Calculated properties

Nb6ON5 in I4/mmm / PBEsol+DMFT / electronic heat capacity coefficient γ: 19.72 mJ/(mol K²)
monoclinic MoTaCa2O6 in P21/c / r²SCAN+U / vibrational entropy (50 K): 9 J/(mol K) / vibrational entropy (100 K): 44 J/(mol K) / vibrational entropy (200 K): 127 J/(mol K) / vibrational entropy (298 K): 198 J/(mol K) / vibrational entropy (600 K): 350 J/(mol K) / vibrational entropy (1000 K): 472 J/(mol K)
monoclinic Tl4Mg2Na5 in P2/m / r²SCAN / energy above hull: 15 meV/atom / cohesive energy: 1.68 eV/atom / states at Fermi level: 0.37 per eV per atom / unenhanced Sommerfeld coefficient: 9.7 mJ/(mol K²) / density: 5.35 g/cm³ / formation energy with spin-orbit coupling: -0.152 eV/atom
Ba2CuIn4Ga3 in P-4m2 / r²SCAN / energy above hull: 57 meV/atom / cohesive energy: 3.04 eV/atom / states at Fermi level: 0.31 per eV per atom / unenhanced Sommerfeld coefficient: 7.4 mJ/(mol K²) / density: 6.53 g/cm³
Ba2Au3InGe4 in P-4m2 / r²SCAN / energy above hull: 17 meV/atom / cohesive energy: 3.75 eV/atom / states at Fermi level: 0.33 per eV per atom / unenhanced Sommerfeld coefficient: 7.8 mJ/(mol K²) / density: 9.03 g/cm³ / formation energy with spin-orbit coupling: -0.540 eV/atom
zinc-blende AlAs in F-43m / r²SCAN / mean linear thermal expansion coefficient at 300 K: 4.313 10⁻⁶/K / mean Grüneisen parameter at 300 K: 0.622 / heat capacity at constant pressure at 300 K: 43.98 J/(mol K) / entropy at 298.15 K: 53.04 J/(mol K) [experimental value: linear thermal expansion coefficient = 5.2 10⁻⁶/K (sphalerite, 300 to 1100 K, mean, from lattice parameter data), Grüneisen parameter = 0.66 (high-temperature value, thermal expansion), heat capacity = 46 J/(mol K) (single crystal), standard entropy = 60.25 J/(mol K) (298.15 K)]
wurtzite BeO in P63mc / GGA-PBEsol / mean linear thermal expansion coefficient at 300 K: 4.256 10⁻⁶/K / mean Grüneisen parameter at 300 K: 0.892 / heat capacity at constant pressure at 300 K: 25.90 J/(mol K) / entropy at 298.15 K: 14.164 J/(mol K) [experimental value: linear thermal expansion coefficient = 9 10⁻⁶/K (mean value), Grüneisen parameter = 1.27, heat capacity = 25.4 J/(mol K) (298.15 K), standard entropy = 3.38 cal/(mol K) (bromellite, 298 K)]
tetragonal Nb2TaGe2 in P4/mbm / PBEsol+DMFT / electronic heat capacity coefficient γ: 7.315 mJ/(mol K²)